Calculated properties

monoclinic Ti2Al5 (C2/m) | r2SCAN | conventional cell volume: 228.2 Å³ | number of atoms in the cell: 14 | volume per atom: 16.30 Å³
rhombohedral Hf5CN4 (R-3m) | PBE | conventional cell volume (hexagonal axes): 353.3 Å³ | number of formula units Z: 3
monoclinic WGeSi (Cm) | PBEsol | conventional cell volume (18 atoms): 255.1 Å³ | volume per atom: 14.17 Å³
AlCl3 (C2/m) | PET-MAD-S 1.6+D3(BJ) (machine-learned potential) | conventional cell volume: 353.2 Å³ | number of atoms in the cell: 16 | volume per atom: 22.08 Å³
hexagonal GeH3AsO6 (P6_3) | r²SCAN+rVV10 | conventional cell volume: 194.3 Å³ | number of atoms in the cell: 22
Ge2STe (Cm) | PBE | conventional cell volume: 198.4 Å³ | number of formula units Z: 2 | volume per atom: 24.80 Å³
α-NaAlO2 | PBE+D3 | conventional cell volume (hexagonal axes): 114.0 Å³ | number of atoms in the cell: 12
tetragonal CrW5Pt2 (P-4m2) | PBEsol | conventional cell volume: 120.3 Å³ | number of atoms in the cell: 8